r2SCAN predicts that BaAl4 (space group I4/mmm) has a cell volume V of 237.0 Å³ and a number of formula units Z of 2.
r2SCANh predicts that LuZr2O5F (space group P3m1) has a cell volume V of 102.1 Å³ and a number of formula units Z of 1.
LAK predicts that Li2BrCl (space group P4/mmm) has a cell volume V of 75.78 Å³ and a number of formula units Z of 1.
r2SCANh gives Mn2ZnAl6Sb6Te3 (space group R3) a cell volume V (hexagonal axes) of 1606 Å³ and a number of atoms in the cell of 54.
r2SCAN predicts that WRe2OsC2 (space group P3m1) has a cell volume V of 69.78 Å³ and a number of formula units Z of 1.
r2SCAN gives CaTiC (space group Cmcm) a cell volume V of 2065 Å³, a number of formula units Z of 32 and a volume per atom of 21.51 Å³.
r2SCAN predicts that Y2ScO3Br3 (space group C2/m) has a cell volume V of 738.7 Å³, a number of formula units Z of 4 and a volume per atom of 20.52 Å³.
PBE predicts that fluorite-type silicon dioxide (space group Fm-3m) has a cell volume V of 96.95 Å³ and a number of atoms in the cell of 12.
HSE06 gives BeHgS2 (space group R3m) a cell volume V (hexagonal axes) of 235.2 Å³, a number of formula units Z of 3 and a volume per atom of 19.60 Å³.
PBEsol predicts that LiSc2RuO6 (space group C2/m) has a cell volume V of 219.3 Å³ and a number of formula units Z of 2.
vdW-DF-cx gives Nb3Se2 (space group I4/mmm) a cell volume V (10 atoms) of 190.6 Å³.
rVV10 predicts that Sc2Ge2Se5 (space group P-3m1) has a cell volume V of 219.4 Å³ and a number of formula units Z of 1.